ensemble Monte Carlo (on r2SCAN's valleys corrected by HSE06, with an input set by hand) run on Li2Cd3GeTe3Se2S (P1), bands: hse06, direction: fastest, kelvin: 300, field: 100, length: 50, deformation: 0.5 (remark: with an input chosen by hand) finished: maximum electron drift velocity = 1.15 10⁷ cm/s, applied field needed to bring electrons to 90% of their highest drift velocity = 58 kV/cm, electric field at peak electron drift velocity = 79 kV/cm, electron velocity roll-off from the peak field E_p to 2E_p = 25 %, electron v_d (100 kV/cm) = 1.09 10⁷ cm/s, ensemble-averaged electron energy at a field strength of 100 kV/cm = 0.421 eV
ensemble Monte Carlo (on r2SCAN's valleys corrected by HSE06, with an input set by hand) run on SrZn2As2 (P-3m1), bands: hse06, direction: fastest, kelvin: 300, field: 100, length: 50, height: 0.375 (remark: with an input chosen by hand, with couplings borrowed from higher states) finished: maximum electron drift velocity = 1.47 10⁷ cm/s, applied field needed to bring electrons to 90% of their highest drift velocity = 20 kV/cm, electron velocity roll-off from the peak field E_p to 2E_p = 19 %, electron v_d (100 kV/cm) = 0.94 10⁷ cm/s, ensemble-averaged electron energy at a field strength of 100 kV/cm = 0.732 eV, electron ⟨v⟩ over the first 50 nm travelled at F = 100 kV/cm = 3.30 10⁷ cm/s
ensemble Monte Carlo (on r2SCAN's valleys corrected by HSE06) run on Ba3La4O9 (R3) (remark: still rising where the simulation ends) finished: maximum electron drift velocity = 1.08 10⁷ cm/s
ensemble Monte Carlo (on r2SCAN's valleys corrected by HSE06) run on CuMgCdInTe4 (I-4), bands: hse06, direction: fastest, kelvin: 300, field: 100, length: 50 finished: maximum electron drift velocity = 1.19 10⁷ cm/s, applied field needed to bring electrons to 90% of their highest drift velocity = 10 kV/cm, electric field at peak electron drift velocity = 14 kV/cm, electron velocity roll-off from the peak field E_p to 2E_p = 23 %, electron v_d (100 kV/cm) = 0.55 10⁷ cm/s, ensemble-averaged electron energy at a field strength of 100 kV/cm = 0.500 eV